DFT-PBEsol predicts that InAl2P2Sb (space group Cm) has a speed of sound (shear waves, polycrystal) of 2.964 km/s and a θ_D from the mean sound velocity of 338.2 K.

MACE-MPA-0 (machine-learned potential) predicts that GeSe6Sn4 (space group No. 12) has a speed of sound (shear waves, polycrystal) of 1.768 km/s and a θ_D from the mean sound velocity of 195.3 K.

DFT-PBEsol gives Fe2CuAl3 (space group P4/mmm) a speed of sound (shear waves, polycrystal) of 3.963 km/s and a θ_D from the mean sound velocity of 575.3 K.

PET-MAD-S 1.6 (machine-learned potential) gives Ba3Ca4Sn4Sr (space group No. 6) a speed of sound (shear waves, polycrystal) of 2.045 km/s and a θ_D from the mean sound velocity of 202.5 K.

MACE-MPA-0 (machine-learned potential) predicts that AgCo4CuNi6 (space group No. 139) has a speed of sound (shear waves, polycrystal) of 3.196 km/s and a θ_D from the mean sound velocity of 468.7 K.

HISS gives Al2CdGa2O8Zn (space group No. 12) a speed of sound (shear waves, polycrystal) of 4.079 km/s and a θ_D from the mean sound velocity of 625.0 K.